Ga vacancy (V_{Ga}) diffusion in Ga2Te2Y7 [Imm2, #44] (path: the easiest) was studied in r²SCAN on a learned potential's paths, where its E_mig equals 2.96 eV.
Within r²SCAN+SOC, valence-band holes in Se2Te [R-3m, #166] (remark: The undoped crystal's own electrons and holes change the coefficient by 10 μV/K or more up to 10¹⁹ per cm³ at 300 K, up to 10²⁰ at 600 K and up to 10²⁰ at 900 K, and the second set's often at heavier doping and lower temperature too. Those values, of which some even have their sign reversed, hang on the gap, and on giving electrons and holes the same relaxation time. r2SCAN usually makes a gap too narrow. HSE06 gives these bands a gap of 0.21 eV) is found to have a thermoelectric power (TEP) at room temperature with doping of 1e+18 per cubic centimetre of 70 μV K⁻¹, a thermoelectric power (TEP) at room temperature with doping of 1e+19 per cubic centimetre of 328 μV K⁻¹, a thermoelectric power (TEP) at room temperature with doping of 1e+20 per cubic centimetre of 217 μV K⁻¹ and a thermoelectric power (TEP) at room temperature with doping of 1e+21 per cubic centimetre of 77 μV K⁻¹.
CaMgSi2O6 [C2/c] was studied in DFT (r2SCAN), where its electron DOS effective mass equals 0.48 m₀, its effective density of states for electrons at room temperature equals 8.4e+18 per cm³, its energy separation to the next conduction band equals 2.30 eV, its effective mass of holes equals 6.2 m₀, its density of states effective mass of holes equals 9.2 m₀ and its NV (300 K) equals 7e+20 per cm³.
AgKLiPS4 [I-4, #82] was studied in DFT (r2SCAN), where its electron DOS effective mass equals 0.79 m₀, its effective density of states for electrons at room temperature equals 1.8e+19 per cm³, its energy separation to the next conduction band equals 1.38 eV, its effective mass of holes equals 1.0 m₀, its density of states effective mass of holes equals 0.94 m₀ and its NV (300 K) equals 2.3e+19 per cm³.